First-principles data

| Compound | Space group | Theory | Result |
|---|---|---|---|
| Rb2CaSn2Se4 | C2/m | r²SCAN+rVV10 | electron DOS mass m_de 0.70 m0; N_C (300 K) 1.5e+19 cm⁻³; CB1–CB2 separation 0.63 eV; hole mass 0.62 m0; hole density-of-states effective mass 2.3 m0; effective density of states in the valence band at 300 K 8.5e+19 cm⁻³ |
| Ba5TaN5 | Pbcm | r2SCAN | electron DOS mass m_de 0.50 m0; N_C (300 K) 8.9e+18 cm⁻³; CB1–CB2 separation 0.24 eV; hole mass 3.9 m0; hole density-of-states effective mass 4.2 m0; effective density of states in the valence band at 300 K 2.1e+20 cm⁻³ |
| RbBi3O4Br2 | Amm2 | r2SCAN | electron DOS mass m_de 1.2 m0; N_C (300 K) 3.5e+19 cm⁻³; CB1–CB2 separation 0.94 eV; hole mass 2.2 m0; hole density-of-states effective mass 6.3 m0; effective density of states in the valence band at 300 K 3.9e+20 cm⁻³ |
| Ca3MgBr6Cl2 | C2/m | r²SCAN+rVV10 | electron DOS mass m_de 0.53 m0; N_C (300 K) 9.7e+18 cm⁻³; CB1–CB2 separation 0.40 eV; hole mass 2.3 m0; hole density-of-states effective mass 3.0 m0; effective density of states in the valence band at 300 K 1.3e+20 cm⁻³ |
| Na3MnV3S8 | R-3m | r2SCAN | electron DOS mass m_de 4.0 m0; N_C (300 K) 2e+20 cm⁻³; gap to the next-higher conduction band in the same spin channel 0.00 eV; spin splitting between the conduction band edges 0.67 eV; hole mass 2.7 m0; hole density-of-states effective mass 3.6 m0 |
| Tl2MnCl3F | Immm | r²SCAN+U+rVV10 | electron DOS mass m_de 1.2 m0; N_C (300 K) 3.1e+19 cm⁻³; gap to the next-higher conduction band in the same spin channel 0.68 eV; hole mass 3.9 m0; hole density-of-states effective mass 4.4 m0; effective density of states in the valence band at 300 K 2.3e+20 cm⁻³ |
| CaAc2CoO6 | P21/c | r²SCAN+U | electron DOS mass m_de 11 m0; N_C (300 K) 8.6e+20 cm⁻³; gap to the next-higher conduction band in the same spin channel 0.00 eV; hole mass 6.0 m0; hole density-of-states effective mass 8.8 m0; effective density of states in the valence band at 300 K 6.5e+20 cm⁻³ |
| RbCdScSe3 | P21/m | r²SCAN+rVV10 | electron DOS mass m_de 2.2 m0; N_C (300 K) 8.1e+19 cm⁻³; CB1–CB2 separation 0.19 eV; hole mass 1.0 m0; hole density-of-states effective mass 1.8 m0; effective density of states in the valence band at 300 K 6.1e+19 cm⁻³ |
| AgPtSbS3 | P212121 | r2SCAN | electron DOS mass m_de 1.6 m0; N_C (300 K) 5e+19 cm⁻³; CB1–CB2 separation 0.00 eV; hole mass 1.1 m0; hole density-of-states effective mass 2.1 m0; effective density of states in the valence band at 300 K 7.8e+19 cm⁻³ |
| C16H12BrNO2 | P-1 | r²SCAN+rVV10 | electron DOS mass m_de 3.8 m0; N_C (300 K) 1.8e+20 cm⁻³; CB1–CB2 separation 0.04 eV; hole mass 16 m0; hole density-of-states effective mass 13 m0; effective density of states in the valence band at 300 K 1.2e+21 cm⁻³ |
| BaMg(SeO4)2 | R-3 | r2SCAN | electron DOS mass m_de 0.56 m0; N_C (300 K) 1e+19 cm⁻³; CB1–CB2 separation 1.11 eV; hole mass 5.6 m0; hole density-of-states effective mass 9.3 m0; effective density of states in the valence band at 300 K 7.1e+20 cm⁻³ |
| La2AgInS5 | Cmc21 | r2SCAN | electron DOS mass m_de 0.51 m0; N_C (300 K) 9.1e+18 cm⁻³; CB1–CB2 separation 0.16 eV; hole mass 1.2 m0; hole density-of-states effective mass 1.2 m0; effective density of states in the valence band at 300 K 3.4e+19 cm⁻³ |